Computed values

formula  symmetry  case  method  average κL at 300 K (MLIP, BTE, one element's mass modified) [W/(m·K)]  lattice thermal conductivity along the most conductive direction at 300 K from the Boltzmann transport equation (machine-learned potential, atomic mass of one element changed) [W/(m·K)]  Boltzmann-transport lattice thermal conductivity κl along the poorest-conducting direction at 300 K from a machine-learned force field after mass substitution on one element [W/(m·K)]  κ_lat anisotropy (max/min) at 300 K from the phonon BTE using an ML potential, with mass substitution on one element  directionally averaged lattice thermal conductivity of the isotopically pure crystal at 300 K from the Boltzmann transport equation using a machine-learned interatomic potential, with a modified mass for one element [W/(m·K)]  average fractional linewidth Γ/ω at T = 300 K from the ML-potential phonon BTE with a fictitious mass for one atomic species [%]
CsCu3In6SiTe13  No. 146  temperature: 300, mass of: Cs, mass: 204.4  Boltzmann equation in PET-MAD, on a structure that the potential relaxed and DFT didn't, with Cs's mass set to 204.4  0.94  0.96  0.90  1.07  0.94  1.66